r²SCAN gives orthorhombic Ba3MgTe4 [Pnma] a volume of 39.1 Å³/atom.
r2SCAN + SOC gives monoclinic La2YScSe6 [P2_1/c] a valence spin splitting of 0.00 meV, a valence spin splitting coefficient α of 0.00 eV Å, a conduction spin splitting of 0.00 meV and a conduction spin splitting coefficient α of 0.00 eV Å.
r2SCAN+rVV10 predicts that melt-quenched amorphous hafnium lanthanum silicon oxynitride (Hf0.56La0.27Si0.17O1.052N0.542) (remark: a learned potential made the glass) has a mean Born charge (Hf) of 4.67 e, a mean Born charge (La) of 4.24 e, a mean Born charge (N) of -3.03 e, a mean Born charge (O) of -2.55 e and a mean Born charge (Si) of 3.34 e.
r2SCAN and r2SCAN+rVV10 predicts that hexagonal Ba3Sr3Bi2N2 [P6_3/mmc] has a highest polar longitudinal frequency of 364 cm-1.
r2SCAN with HSE06 band edges gives the point defect S_O in gamma-tellurium dioxide [P2_12_12_1] (4a site at (0.17, 0.25, 0.22)) (remark: further charges may be stable) a transition level above valence band (+3/+2) of 1.06 eV, a transition level below conduction band (+3/+2) of 3.19 eV, a transition level above valence band (+2/0) of 1.38 eV and a transition level below conduction band (+2/0) of 2.87 eV.
r2SCAN+rVV10 gives rhombohedral K5HCl4 [R-3m] an electrons per atom (filled shells, K 3p) of 6.0, a band centre from the valence band top (filled shells, K 3p) of -12.73 eV, an electrons per atom (filled shells, H 1s) of 1.6, a band centre from the valence band top (filled shells, H 1s) of -0.17 eV, an electrons per atom (filled shells, Cl 3p) of 5.8 and a band centre from the valence band top (filled shells, Cl 3p) of -2.36 eV.
r2SCAN+rVV10 predicts that Y2GeO5(10-1) (C2/c)/Ag2SiS3(001) (P2_1/c) has a work of separation of 0.74 J/m², a shortest distance across of 2.20 Å and an interface dipole of -0.28 eV.
HSE predicts that GeSi2 [P-3m1] (-1.2% biaxial strain in the (0001) plane) has a volume of 20.5 Å³/atom.
r²SCAN predicts that Rb3Na2ZnF9 [P-3m1] has a formation energy of -2.53 eV/atom.
GGA-PBEsol predicts that orthorhombic Ca2Al3 [Immm] has a lowest optical phonon at the zone centre (negative if imaginary) of 80.55 cm⁻¹, an electron-phonon coupling constant λ of 0.481 and an electrons' mean free path at 300 K of 6.617 nm.
r²SCAN predicts that rhombohedral Ta2RuAl3 [R-3m] has a resistivity from phonons at 300 K (in the basal plane) of 48.49 μΩ cm, a resistivity from phonons at 300 K (along c) of 62.18 μΩ cm, an electron-phonon coupling constant λ of 0.793 and an electrons' mean free path at 300 K of 2.754 nm.
HSE predicts that the (010) surface of SnGe3 [Imm2] (13.7 Å film, hydrogen-capped) has a surface ionization energy of 4.45 eV.
r²SCAN gives monoclinic Pd8Au2Tl [C2/m] a volume of 15.9 Å³/atom.
r²SCAN gives the (101) surface of tetragonal Ba2Ag6As5 [I4/mmm] (film 8.9 angstroms in thickness) a work function of 4.14 eV.
r2SCAN+rVV10 gives monoclinic GaSAt [P2_1/c] an energy above hull of 21 meV/atom, a density of 5.74 g/cm³ and a formation energy with spin-orbit coupling of -0.548 eV/atom.
r²SCAN gives monoclinic YbZnF4 [P2_1/c] a sizes of spin moments (with spin-orbit coupling, Yb) of 0.38 μB.